DFT results

When HgTl2PbBr4 [C2/m, monoclinic] (-1.5% biaxial strain in the (100) plane) is calculated with GLLB-SC, the CBM effective mass is 0.37 m_e.
When W2MoS3Se3 [Cm, monoclinic] is calculated with SCAN+rVV10 (remark: doubtful), the CBM effective mass is 0.58 m_e.
We ran SOGGA on Cs2K2ZnAs2 [R-3m, rhombohedral] and found that its CBM effective mass is 0.25 m_e.
We ran GGA-PBEsol on NaLuTe2 [R-3m] and found that its CBM effective mass is 0.41 m_e.
When Zr3Br4Cl2 [P3m1, trigonal] is calculated with r2SCAN+rVV10, the CBM effective mass is 0.76 m_e.
We ran r²SCAN on Ca3La3As2PS3 [Cm, monoclinic] (remark: doubtful) and found that its CBM effective mass is 0.36 m_e.
When Tl2CdNpCl8 [P2/m, monoclinic] is calculated with r2SCAN+rVV10, the CBM effective mass is 13.00 m_e.
We ran r²SCAN on SrPbCr2O8 [P-3m1, trigonal] and found that its CBM effective mass is 2.40 m_e.
When SbCl5 [P21/c, monoclinic] (at 2 GPa) is calculated with vdW-DF3-opt2, the CBM effective mass is 0.74 m_e.
When C13H14N2O2 [P-1, triclinic] is calculated with r2SCAN+rVV10, the CBM effective mass is 3.30 m_e.
We ran GGA-PBEsol on BaAsO3 [Fm-3m] and found that its CBM effective mass is 0.24 m_e.
We ran r²SCAN on BaCa2SeO6 [R-3, rhombohedral] and found that its CBM effective mass is 0.67 m_e.
When Ag2GeS3 [Cmc21, orthorhombic] (+0.8% biaxial strain in the (100) plane) is calculated with r²SCAN, the CBM effective mass is 0.17 m_e.
When CsTmP4O12·6H2O [C2/c, monoclinic] is calculated with r²SCAN, the CBM effective mass is 0.54 m_e.
When Fr2PBr5 [I4mm] is calculated with r2SCAN+rVV10, the CBM effective mass is 0.76 m_e.
We ran GGA-PBEsol on Cs2AuAs [Cmcm] and found that its CBM effective mass is 0.38 m_e.